Crystal & Symmetry & Functional & Result \\
\hline
CaTiVCoCu & Cmcm, orthorhombic & r2SCAN & unit cell volume (40 atoms) 735.6 Å³ \\
CdZnO$_2$ & P-4m2, tetragonal & LDA & cell volume V 105.2 Å³; number of atoms in the cell 8 \\
NaAlSi & P4/nmm, tetragonal & r2SCAN & conventional cell volume 123.7 Å³; number of formula units Z 2; volume per atom 20.62 Å³ \\
Sn$_2$SSe & C2/m, monoclinic & r2SCAN & unit cell volume 413.7 Å³; number of atoms in the cell 16; volume per atom 25.86 Å³ \\
NaInGeS$_4$ & I-4, tetragonal & PBEsol & volume of the unit cell 367.0 Å³; number of formula units Z 2 \\
SrPt2 & Fd-3m & r2SCAN & unit-cell volume 479.7 Å³; number of atoms in the cell 24 \\
Rb$_2$HgO$_2$ & I4/mmm, tetragonal & PBE & unit cell volume (Z = 2) 258.3 Å³ \\
BeZn$_3$S$_4$ & P-43m, cubic & PBE+U & volume of the unit cell (8 atoms) 149.6 Å³ \\
MnGaAl & P4$_2$/mmc, tetragonal & AM05 & unit cell volume (6 atoms) 92.24 Å³; volume per atom 15.37 Å³ \\
In$_7$AlP$_8$ & F-43m, cubic & r2SCAN+rVV10 & volume of the conventional unit cell 1587 Å³; number of atoms in the cell 64; volume per atom 24.79 Å³ \\
AgAl$_5$ & P-62m, hexagonal & r2SCAN & volume of the conventional unit cell 98.57 Å³; number of atoms in the cell 6; volume per atom 16.43 Å³ \\
D022 VNi$_3$ & - & PBEsol & unit cell volume 86.02 Å³; number of formula units Z 2 \\
CoPtPd & P3m1, trigonal & PET-OMat-S (machine-learned potential) & unit cell volume 42.54 Å³; number of atoms in the cell 3 \\
TiSCl & C2/m, monoclinic & r2SCAN+rVV10 & unit-cell volume (12 atoms) 242.9 Å³; volume per atom 20.24 Å³ \\
LaMgAlSiN$_4$ & P3$_1$, trigonal & r2SCAN & volume of the unit cell 297.4 Å³; number of formula units Z 3 \\
Ti$_4$Nb$_4$Mo$_4$Co$_3$Cu & P-43m, cubic & MACE-MPA-0 (machine-learned potential) & unit-cell volume 243.0 Å³; number of formula units Z 1 \\